Simulation summary

MACE-MPA-0 (machine-learned potential) predicts that Sn$_2$V in P6$_2$22 has a cell volume V of 179.4 Å³ and a number of formula units Z of 3. PET-MAD-S 1.6 (machine-learned potential) predicts that PtV$_2$Nb$_2$ in Cm has a unit cell volume of 155.7 Å³ and a number of formula units Z of 2. PET-OMat-S (machine-learned potential) gives Cu$_3$Pt in R$\bar{3}$m a unit cell volume (hexagonal axes, Z = 3) of 156.2 Å³. PET-OMAD-S (machine-learned potential) predicts that SnCdP$_2$ chalcopyrite has a volume of the conventional unit cell of 400.8 Å³ and a number of atoms in the cell of 16. MACE-MPA-0+D3(BJ) (machine-learned potential) predicts that Ta$_2$LiNaO$_6$ in R3 has a cell volume (hexagonal axes) of 342.1 Å³ and a number of formula units Z of 3. DFT (r2SCAN) gives ZnRu$_{63}$ in Fmm2 a unit cell volume of 3456 Å³ and a number of atoms in the cell of 256. r2SCAN+rVV10 gives RbAuSe in Cmcm a unit-cell volume (12 atoms) of 375.1 Å³. DFT (r2SCAN) gives OsLuSr$_2$O$_6$ in P2$_1$/c a unit cell volume of 269.0 Å³ and a number of formula units Z of 2. MACE-MPA-0 (machine-learned potential) predicts that WTi in Cmmm has a conventional cell volume (Z = 2) of 64.29 Å³. DFT (r2SCAN) predicts that SnCdPbMgTe$_4$ in P2/m has a volume of the conventional unit cell of 244.3 Å³ and a number of formula units Z of 1. DFT (r2SCAN) gives Sr5SSe4 in Immm a volume of the conventional unit cell of 605.6 Å³ and a number of atoms in the cell of 20. PET-OMAD-S (machine-learned potential) predicts that W$_2$Si$_3$C$_5$ in I$\bar{4}$m2 has a unit cell volume (Z = 2) of 226.3 Å³.